Computed values

PET-OMat-S (machine-learned potential) run on rhombohedral Ga3InAsSb3 in R3m, under biaxial strain of -4.5% in the (0001) plane finished: average volume per atom = 28.2 Å³ per atom
r²SCAN run on monoclinic Pd-Ag-Ga compound Pd2AgGa8 in C2/m finished: width of the hyperbolic frequency range = 0.00 eV, mean ε2 over 800–2500 nm (interband only, no Drude term) = 65
r²SCAN run on MoRh6Zn5 in Cmmm finished: unscreened intraband plasma energy = 3.29 eV, minimum Drude plasma frequency over polarization directions = 2.84 eV, lowest plasmon excitation energy = 14.09 eV, percentage of solar radiation absorbed by an opaque slab = 40 %, visible transmittance T_vis at a film thickness of 10 nm = 14 %, width of the hyperbolic frequency range = 0.00 eV
r²SCAN+rVV10 run on monoclinic ErICl2 in C2/m finished: NN Er–Cl separation = 2.61 angstrom, NN Er–I separation = 2.99 angstrom
r²SCAN run on monoclinic Ba-Pd-Ag compound Ba2PdAg in P21/m finished: second-order elastic constant C46 = 0.2 GPa
HSE06 run on Cs2TaSI5 in I4mm finished: computed minimum direct band gap = 1.78 eV, computed SOC-corrected band gap = 1.49 eV, computed minimum vertical band gap in the presence of SOC = 1.55 eV
HSE06 run on HfZrO4 in Pc, vacancy of O next to a vacancy of Zr, an ordered alloy finished: metastable trap level E_t − E_v (2−/−) = 1.36 eV, metastable trap depth E_c − E_t (2−/−) = 4.23 eV, metastable trap level E_t − E_v (5−/4−) = 5.57 eV, metastable trap depth E_c − E_t (5−/4−) = 0.02 eV
r²SCAN+rVV10 run on silicon calcium oxide glass (Ca/(Si+Ca) = 0.37) (remark: a learned potential made the glass) finished: material density = 2.697 g/cm³, elastic modulus = 68.298 GPa, ⟨CN_cation⟩ = 4.838, average bond length = 1.997 angstrom, formation energy per atom (E_form) = -3.138 eV per atom
HSE06 + SOC run on triclinic Sr3Ga4O9 (strontium gallium oxide) in P-1, holes (remark: The holes are so heavy that they may hop rather than move in bands, which the calculation assumes) finished: Seebeck coefficient (1e+18 cm⁻³ doping, 600 K) = 784 uV/K, Seebeck coefficient (1e+19 cm⁻³ doping, 600 K) = 586 uV/K, Seebeck coefficient (1e+20 cm⁻³ doping, 600 K) = 388 uV/K, Seebeck coefficient (1e+21 cm⁻³ doping, 600 K) = 192 uV/K
PBEsol run on orthorhombic In2Ga2Al3Sb7 (indium gallium aluminum antimonide) in Imm2, neutral Ga on the In site (Ga_{In}), relative to the pure elements, supercell of 28 atoms finished: energy of formation = -0.09 eV
rSCAN run on cubic PtGaGe (platinum gallium germanide) in F-43m finished: average DOS within approximately ±0.2 eV of the Fermi level = 0.314 states/eV per atom, average electron speed at the Fermi level = 9.744 10⁵ m/s
HSE06 run on orthorhombic HgCdSe2 (mercury cadmium selenide) in Pmn21 finished: computed band-gap energy = 0.61 eV
r²SCAN+U run on triclinic PdCrF6 (palladium chromium fluoride) in P-1 finished: effective mass of holes at 13° to the ac-plane normal = 2.4 m_e, hole mass m_h at 16 degrees from [10−1] = 5.8 m_e, hole mass m_h at 16 degrees from [101] = 7.4 m_e
r²SCAN run on cubic Ba2RhPaO6 (barium rhodium protactinium oxide) in Fm-3m finished: E_f = -2.94 eV per atom
r²SCAN+U run on triclinic AgCuNiF6 (silver copper nickel fluoride) in P-1 finished: absolute value of eQV_zz/h at the nickel nucleus = 3.83 MHz, highest nuclear quadrupole resonance frequency of nickel = 2.03 MHz
WC run on NbGa in Cmmm finished: average volume per atom = 16.3 Å³ per atom
r²SCAN run on Hf6AuIn in Pm-3 finished: density of states at the Fermi level with spin-orbit coupling = 0.90 per eV per atom
HSE12s run on orthorhombic Ta-Nb-W-Co compound Ta3NbW2Co2 in Pmm2 finished: computed band-gap energy = 0.00 eV
r²SCAN with HSE06's shift run on aluminum titanium oxide glass (Ti/(Al+Ti) = 0.4) (remark: a learned potential made the glass) finished: computed E_g (Tauc) = 4.20 eV, refractive index at 633 nm = 2.001
r²SCAN shifted to the HSE06 gap run on Cu2ZrTeSeS in C2/m finished: n (E ∥ b, λ = 589 nm) = 3.20, n(589 nm) for E ⊥ bc = 3.53, refractive index at 589 nm for light polarized along c = 3.71
r²SCAN+rVV10 run on orthorhombic Al2CuSbO6 in Pna21 finished: E_f = -2.19 eV per atom
r²SCAN run on tetragonal LaRu2Si2 (lanthanum ruthenium silicide) in I4/mmm finished: rms atomic displacement of lanthanum per Cartesian direction at 298 K = 0.076 angstrom, rms atomic displacement of ruthenium per Cartesian direction at 298 K = 0.061 angstrom, rms atomic displacement of silicon per Cartesian direction at 298 K = 0.071 angstrom
PBEsol run on rhombohedral Cu-In-Sn compound Cu8In3Sn in R3m finished: average volume per atom = 14.6 Å³ per atom
r²SCAN+rVV10 run on cubic CaSe(100) on orthorhombic Al4CO4(010) finished: W_sep = 0.535 J/m2, shortest interatomic distance across the interface = 2.15 angstrom, potential step due to the interface dipole = -0.679 eV
r²SCAN run on Rb2LuSi4O10F in P21/m finished: lutetium electric field gradient (V_zz) = 16.2 ×10²¹ V/m², electric field gradient asymmetry η at the lutetium nucleus = 0.19, absolute value of eQV_zz/h at the lutetium nucleus = 1370 MHz, highest nuclear quadrupole resonance frequency of lutetium = 292 MHz
r²SCAN run on monoclinic HfTaV2O8 (hafnium tantalum vanadium oxide) in C2/m finished: average DOS within approximately ±0.4 eV of the Fermi level = 0.296 states/eV per atom, spin polarization ratio near the Fermi energy = 100 %, maximum local spin moment = 1.477 μ_B
r²SCAN run on hexagonal Nb-Cu compound NbCu2 in P6/mmm finished: Drude plasma energy = 4.8 eV, root-mean-square Fermi velocity = 0.69 ×10⁶ m/s, ħω_ln = 20 meV, root-mean-square phonon energy ħω_2 weighted by electron–phonon coupling = 22 meV, electron-phonon coupling constant λ times mean square phonon energy = 90 meV², phonon energy ħω where cumulative λ(ω) reaches λ/2 = 21 meV
r²SCAN run on orthorhombic RbH3FPO4 in Pna21 finished: fluorine electric field gradient (V_zz) = 15.8 ×10²¹ V/m², electric field gradient asymmetry η at the fluorine nucleus = 0.04
r²SCAN+U run on HfMoO4 in C2/m, at 300 K finished: lattice thermal conductivity = 25 W/m·K, lattice thermal conductivity κ_l in the absence of isotopic disorder = 25 W/m·K, κ_L at 100 nm grain size = 14 W/m·K, lattice thermal diffusivity α_L = 9.5 mm²/s, C_V = 2.61 MJ/(m³ K), heat-capacity-weighted mean anharmonic linewidth relative to frequency (%) = 1.3
r²SCAN run on (010)-oriented orthorhombic Zr-Ir compound ZrIr surface in Cmcm, Zr-terminated, with Ir beneath finished: average surface stress (f_xx + f_yy)/2 (positive in tension) = 1.7 N/m
HSE06 run on trigonal Mg-Au-Zn-Ga compound MgAu2ZnGa in P3m1 finished: frequency of the lowest Γ-point optical mode (negative values denote imaginary frequencies) = 62.56 1/cm
r²SCAN run on orthorhombic La-Co-Pt compound La4CoPt3 in Pmm2 finished: DOS at the Fermi level = 0.67 per eV per atom